Y₃Cu₃Sb₄ (space group I4̄3d), Y self-interstitial, in the growth limit that most favours this defect
functional: r2SCAN with HSE06 band edges
formation energy with Fermi level at valence band top (charge +3): 4.78 eV
formation energy with Fermi level at valence band top (charge +2): 5.19 eV

Ba2Pd2Ga (space group Fdd2)
functional: DFT (r2SCAN)
reflectance (450 nm): 42 %
reflectance (550 nm): 46 %
reflectance (633 nm): 53 %
reflectance (650 nm): 55 %

Zn₂MnTe₃ (space group Cc)
functional: r2SCAN+rVV10 shifted to the HSE06 gap
computed onset above band gap: 0.10 eV
onset of direct absorption at 10 per μm: 3.02 eV
direct absorption at 589 nm: 0.00 per μm
efficiency of an ideal solar cell 0.5 μm thick by direct absorption: 7.2 %

Mn2CrV3(PO4)6 (space group P1)
functional: r2SCAN+U
elastic constant (C44): 67.9 GPa
elastic constant (C55): 59.6 GPa
elastic constant (C66): 62.0 GPa
elastic constant (C14): 0.0 GPa
elastic constant (C15): -2.2 GPa
elastic constant (C16): -1.8 GPa

SiSn (space group Cm), at 3 gigapascals
functional: DFT (r2SCAN)
lowest optical phonon at the zone centre (negative if imaginary): 44.29 cm⁻¹

Cs2Sb4S7 (space group P21/c)
functional: r2SCAN+rVV10
energy above hull: 0.0 meV/atom
cohesive energy: 3.32 eV/atom
density: 4.14 g/cm³
formation energy with spin-orbit coupling: -0.681 eV/atom

Ni₂InGeO₆ (space group P1)
functional: r2SCAN+U
electron effective mass: 4.50 electron masses

C₁₆H₂₂CdN₄O₈ (space group P1̄)
functional: r2SCAN+rVV10
hole mass (at 11° from the normal to the ac plane): 1.8 m_e
hole mass (at 2° from a): 2.4 m_e

Sc₅CoAu₄ (space group P4/mmm)
functional: DFT (r2SCAN)
resistivity times mean free path along worst axis: 34.2 ×10⁻¹⁶ Ω m²

MgCN₂ (magnesium cyanamide) (space group R3̄m)
functional: DFT (LDA)
hole mass (harmonic mean over directions): 1.142 m_e

CuMn₃Fe₈O₁₆ (space group R3m)
functional: hybrid DFT (HSE06)
sizes of the largest moments within atomic spheres (Fe): 4.04 μB
sizes of the largest moments within atomic spheres (Mn): 3.96 μB
sizes of the largest moments within atomic spheres (Cu): 0.75 μB
sizes of the largest moments within atomic spheres (O): 0.29 μB

GaN(0001) covered by YB₁₂
functional: DFT (r2SCAN)
interface energy: 0.50 J/m²

Ni₃RhTe₈ (space group C2/m)
functional: r2SCAN+rVV10
computed band gap with spin-orbit coupling: 0.00 eV

TiGe₂(111)/Ba₂ZrS₄(001) interface
functional: r2SCAN+rVV10
shortest distance across: 2.33 Å
interface dipole: 1.51 eV

AgPdSnS₄ (space group Imma)
functional: DFT (r2SCAN)
log moment slope with log volume: 3.94
hydrostatic bulk modulus: 80.5 GPa

Nb₂Ag (space group Fmmm), same cell size and shape as Nb₂Cu
functional: optB88-vdW
density of states within about 0.2 eV of the Fermi level: 0.624 states/eV per atom
mean Fermi velocity: 5.202 10⁵ m/s